Ti3MoB4 (Pm), (012) surface plane | the study of adsorption in HSE06+D4 (starting from r²SCAN's structures) (remark: on one of two sides that nearly tie) | adsorption energy of hydrogen from HSE06 with the D4 dispersion correction -1.24 eV
chalcopyrite MgGeAs2, (110) surface plane | the study of adsorption in HSE06+D4 (starting from r²SCAN+rVV10's structures) | adsorption energy of hydrogen from HSE06 with the D4 dispersion correction 0.04 eV
CaZrN2 (R-3m), (10-14) surface plane | the study of adsorption in HSE06+D4 (starting from r²SCAN's structures) (remark: at this coverage) | adsorption energy of hydrogen from HSE06 with the D4 dispersion correction -0.03 eV
CuIn2AsTe2 (I-4m2), (001) surface plane | the study of adsorption in HSE06+D4 (starting from r²SCAN+rVV10's structures) | adsorption energy of hydrogen from HSE06 with the D4 dispersion correction 1.36 eV